First-principles data

- Li3SbSe4 (space group Pmn2_1): r²SCAN+rVV10 magnetic moment 0.00 μB per atom
- Sr4BiAsO (space group I4mm): r²SCAN (remark: signs depend on the cell's orientation) second-harmonic coefficient (d33) 10.5 pm/V, second-harmonic coefficient (d31) -7.37 pm/V
- Al (aluminum) (space group Pm-3n): r²SCAN mean Bader basin volume (Al) 16.3 Å³
- Fm-3m CaF2(111)/P-3m1 SrMg2As2(0001) interface: r²SCAN+rVV10 with HSE06 band edges valence offset (film less substrate) -6.44 eV, conduction offset (film less substrate) 1.20 eV
- Li(NH3)B3H8 (space group Cc), electrons: r²SCAN with spin–orbit coupling Seebeck coefficient at 300 K (doping 1e+18 per cm³) -578 μV/K, Seebeck coefficient at 300 K (doping 1e+19 per cm³) -382 μV/K, Seebeck coefficient at 300 K (doping 1e+20 per cm³) -201 μV/K, Seebeck coefficient at 300 K (doping 1e+21 per cm³) -76 μV/K
- BaCa2(CO3)2F2 (space group Cmcm): r²SCAN bulk modulus 66 GPa
- (0 0 1) Zr2NiPdCu2In2 surface (space group P-4m2), terminated by PdCu over ZrIn: r²SCAN work function 4.43 eV
- In3AsSe3 (space group Cm), In vacancy, site 2a at 0 0 0, in the growth that favours it most: r²SCAN+rVV10 with HSE06 band edges (remark: further charges may be stable) formation energy with Fermi level at valence band top (charge -1) 2.31 eV, formation energy with Fermi level at valence band top (charge -2) 3.60 eV, formation energy with Fermi level at valence band top (charge -3) 4.99 eV
- Sc8ZrN6 (space group R-3): r²SCAN colour CIELAB (L*) 73, colour CIELAB (a*) 2, colour CIELAB (b*) 12, colour CIELAB (C*) 12
- Ag2Ga2TeSe3 (space group Fmm2): r²SCAN energy of mixing from AgGaTe2 and AgGaSe2 in the P-4m2 structure 8.524 meV/atom
- MoO2(HPO4)·H2O (space group P2_1/m): r²SCAN+rVV10 (remark: has imaginary modes; without LO-TO splitting) highest zone-center phonon 3734 cm⁻¹
- BaPdPtAs2 (space group I4/mmm): r²SCAN unscreened plasma energy of free electrons 3.88 eV, least unscreened plasma energy over polarisations 1.92 eV, lowest plasmon 12.80 eV, plasmonic quality −ε1/ε2 at 633 nm 0.07, sunlight absorbed by an opaque piece 46 %, daylight through a 10 nm film 37 %
- tetragonal potassium bifluoride, S-on-F substitution: r²SCAN with HSE06 band edges (remark: further charges may be stable) zero phonon line (hole capture at charge -1) 5.26 eV, relaxation energy (hole capture at charge -1) 1.63 eV, mean phonon energy (hole capture at charge -1) 82 meV, lower bound on the Huang Rhys factor (hole capture at charge -1) 19.9, classical barrier to nonradiative capture (hole capture at charge -1) 2.03 eV, emission peak if radiative (hole capture at charge -1) 3.63 eV
- BaAg2SnSe2S2 (space group C2): HSE06 with spin–orbit coupling undoped Seebeck coefficient with scattering by density of states (600 K) -442 μV/K, undoped Seebeck coefficient with scattering by density of states (900 K) -274 μV/K
- LiMg2Nb3B12 (space group P6/mmm): r²SCAN calculated band gap 0.00 eV
- Pd8Ga2Sn (space group C2/m): r²SCAN formation energy -0.51 eV per atom
- Fr2BaZn3F12 (space group R-3m): r²SCAN spin polarisation of current -100 %
- ZrTiTa2N4 (space group Pmm2), (001) plane strained biaxially by +2%: PET-OMAD-S (machine-learned potential) energy relative to the unstrained cell 14.27 meV/atom, mean in-plane stress, positive in tension 10.65 GPa
- Y2ScZn2 (space group P4/mbm): r²SCAN field gradient Vzz (Y) 3.04 ×10²¹ V/m², field gradient's asymmetry (Y) 0.37, field gradient Vzz (Sc) 2.76 ×10²¹ V/m², field gradient's asymmetry (Sc) 0.03, quadrupole coupling size (Sc) 14.7 MHz, highest NQR line (Sc) 3.14 MHz
- YHfTaO6 (space group P4_2nm): r²SCAN calculated band gap 4.02 eV
- BaYGe2 (space group Cmcm): PET-OMat-S (machine-learned potential) shear modulus (Hill average) 29.42 GPa, Young's modulus (Hill average) 72.53 GPa, Poisson's ratio (Hill average) 0.233, longitudinal speed of sound in a polycrystal 3.926 km/s, transverse speed of sound in a polycrystal 2.318 km/s, elastic Debye temperature 251.3 K
- Heusler Ru2NbAl, mobile holes (h⁺): r²SCAN with spin–orbit coupling (remark: The undoped crystal's own electrons and holes change the coefficient by 10 μV/K or more up to 10²⁰ per cm³ at 300 K, up to 10²⁰ at 600 K and up to 10²⁰ at 900 K, and the second set's often at heavier doping and lower temperature too. Those values hang on the overlap, and on giving electrons and holes the same relaxation time. HSE06 gives these bands a gap of 0.19 eV) Seebeck coefficient at 900 K (doping 1e+18 per cm³) 16 μV/K, Seebeck coefficient at 900 K (doping 1e+19 per cm³) 19 μV/K, Seebeck coefficient at 900 K (doping 1e+20 per cm³) 46 μV/K, Seebeck coefficient at 900 K (doping 1e+21 per cm³) 102 μV/K
- RbK2I3 (space group P-3m1): mBEEF formation energy -1.80 eV per atom
- Zr3NbP8 (space group Pm): r²SCAN volume 16.4 Å³ per atom
- antifluorite potassium sulfide, electrons as charge carriers: HSE06 with spin–orbit coupling highest power factor over relaxation time (300 K) 2.5 ×10¹⁰ W/(m K² s), highest power factor over relaxation time (600 K) 7.0 ×10¹⁰ W/(m K² s), highest power factor over relaxation time (900 K) 13 ×10¹⁰ W/(m K² s)
- HfIr2Si2 (space group P4/nmm): r²SCAN reflectance (450 nm) 46 %, reflectance (550 nm) 45 %, reflectance (633 nm) 48 %, reflectance (650 nm) 49 %
- La2Si2O7 (lanthanum disilicate) (space group P1), O-site vacancy, 1a site at (0.64, 0.04, 0.01): r²SCAN with HSE06 band edges (remark: further charges may be stable) emission width at 300 K (hole capture at charge 0) 0.77 eV
- YCo2NiB (space group P4/mmm), lattice parameters set to YRh2NiB values: r²SCAN density of states within about 0.2 eV of the Fermi level 0.468 states/eV per atom, spin polarisation near the Fermi level 12.59 %, largest spin moment on one atom 1.666 μB
- Y2Au3Sn2 (space group R-3m): r²SCAN permittivity at 633 nm (ε1) -3.1, permittivity at 633 nm (ε2) 25
- Mn8C3N (space group C2/m): r²SCAN mean distance from N to its 6 nearest neighbours 1.961 Å, mean distance from C to its 6 nearest neighbours 1.972 Å
- A15 V3Pt (space group Pm-3n): r²SCAN states at the Fermi level per eV per atom of its element (V 3d) 1.11, states at the Fermi level per eV per atom of its element (Pt 5d) 0.42
- Cd7ZnTe8 (space group F-43m): HSE calculated band gap 1.61 eV